Calculated properties

At the HSE06+SOC level, holes in Mg3In2S6 [R3] shows a thermoelectric power at room temperature and a carrier density of 1e+18 cm⁻³ of 604 μV K⁻¹, a thermoelectric power at room temperature and a carrier density of 1e+19 cm⁻³ of 407 μV K⁻¹, a thermoelectric power at room temperature and a carrier density of 1e+20 cm⁻³ of 217 μV K⁻¹ and a thermoelectric power at room temperature and a carrier density of 1e+21 cm⁻³ of 73 μV K⁻¹.

According to diffusion Monte Carlo on cohesion (with LDA's fixed nodes), B2 Be2 F1 K1 O6 Sr1 [P6<sub>3</sub>/m, No. 176] has an atomisation energy per atom calculated with diffusion QMC of 5.95 eV/atom.

At the hybrid DFT (HSE06) level, a vacancy on the yttrium sublattice in Cu1 Ge1 Se7 Y3 [P6<sub>3</sub>, No. 173] shows a (2-/3-) triple acceptor level above the valence band of 0.88 eV and a (2-/3-) triple acceptor level below the conduction band of 1.18 eV.

At the MACE-MPA-0 (machine-learned potential) level, a neutral vacancy on the cobalt sublattice in Co2 Cu1 Ru1 [P4/mmm, No. 123] (relative to the pure elements, supercell of 32 atoms) shows an E<sub>form</sub> of 1.30 eV.

At the r2SCAN+U level, Cs2 F12 In1 Mn3 [R-3m, No. 166] shows a Mn 3d projected DOS at the Fermi level (states/eV per Mn atom) of 0.058, an In 5s projected DOS at the Fermi level (states/eV per In atom) of 0.00, an In 5p projected DOS at the Fermi level (states/eV per In atom) of 0.00 and a F 2p projected DOS at the Fermi level (states/eV per F atom) of 0.007.

At the hybrid DFT (HSE06) level, a vacancy on the calcium sublattice in Ca1 Cd1 Se4 Sn2 [P2/m, No. 10] shows a (0/-) acceptor level above the valence band of 0.00 eV, a (0/-) acceptor level below the conduction band of 0.27 eV, a (-/2-) double acceptor level above the valence band of 0.00 eV and a (-/2-) double acceptor level below the conduction band of 0.27 eV.

According to DFT (PBEsol), As2 Ba1 Ru1 [R-3m, No. 166] has a calculated bandgap energy of 0.00 eV.

At the r2SCAN+rVV10 level, C<sub>6</sub>H<sub>12</sub>N<sub>4</sub>O<sub>6</sub> [P2<sub>1</sub>/c, No. 14] shows an electron effective mass along a of 0.91 mₑ and an electron effective mass along b of 26 mₑ.

According to DFT (r2SCAN), La3MnGaS7 [P63] (at 600 K) has an ω at 50% κ<sub>ph</sub> accumulation (100 nm grains) of 39 cm⁻¹ and an ω at 90% κ<sub>ph</sub> accumulation (100 nm grains) of 102 cm⁻¹.

According to DFT (r2SCAN), Ag2GeSbS4 [Pmn21] has an average net Bader charge per Ag atom of 0.45 e, an average net Bader charge per Ge atom of 1.36 e, an average net Bader charge per Sb atom of 0.92 e and an average net Bader charge per S atom of -0.80 e.

According to DFT (r2SCAN), RhF3 [R-3c] (at 300 K) has a frequency at which the normalised accumulated lattice thermal conductivity reaches 50% of 82 cm⁻¹ and a frequency at which the normalised accumulated lattice thermal conductivity reaches 90% of 160 cm⁻¹.

According to r2SCAN+SOC, Hg4Se3S [Pmn21] (remark: The undoped crystal's own electrons and holes change the coefficient by 10 μV/K or more up to 10¹⁹ per cm³ at 300 K, up to 10²⁰ at 600 K and up to 10²⁰ at 900 K, and the second set's often at heavier doping and lower temperature too. Those values, of which some even have their sign reversed, hang on the gap, and on giving electrons and holes the same relaxation time. r2SCAN usually makes a gap too narrow. HSE06 gives these bands a gap of 0.01 eV) has an intrinsic S<sub>aa</sub>(300 K) of -76 μV K⁻¹, an intrinsic S<sub>aa</sub>(600 K) of -65 μV K⁻¹, an intrinsic S<sub>aa</sub>(900 K) of -59 μV K⁻¹, a S<sub>b</sub> (undoped, 300 K) of -82 μV K⁻¹, a S<sub>b</sub> (undoped, 600 K) of -68 μV K⁻¹ and a S<sub>b</sub> (undoped, 900 K) of -60 μV K⁻¹.

According to DFT (r2SCAN), Cu1 O2 Rh1 [P6<sub>3</sub>/mmc, No. 194] (600 K) has a cubic anharmonic force as a percentage of the harmonic force at classical thermal displacements of 21, a % of heat-carrying phonon scattering from 4ph processes of 23 and a percentage of lattice thermal conductivity from wave-like tunnelling of 1.

According to hybrid DFT (HSE06), Al1 O6 Sn1 Ta1 [P-31c, No. 163] has a calculated bandgap energy of 4.37 eV.

According to r2SCAN+SOC, CaBiTaO5 [Pbca] has a valence-band spin splitting of 0.00 meV, a valence-band spin-splitting coefficient α of 0.00 eV Å, a spin-orbit-induced spin splitting in the conduction band of 0.00 meV and a CB spin-splitting coefficient α of 0.00 eV Å.

According to r2SCAN with HSE06 band edges, an oxygen-for-antimony substitution in half-Heusler TbPtSb (in the growth environment that most promotes this defect) has an E<sub>f</sub>(q = +1, E<sub>F</sub> = E<sub>VBM</sub>) of 4.43 eV, an E<sub>f</sub>(q = 0, E<sub>F</sub> = E<sub>VBM</sub>) of 4.08 eV, an E<sub>f</sub>(q = -1, E<sub>F</sub> = E<sub>VBM</sub>) of 4.39 eV, an E<sub>f</sub>(q = -2, E<sub>F</sub> = E<sub>VBM</sub>) of 5.34 eV and an E<sub>f</sub>(q = -3, E<sub>F</sub> = E<sub>VBM</sub>) of 6.51 eV.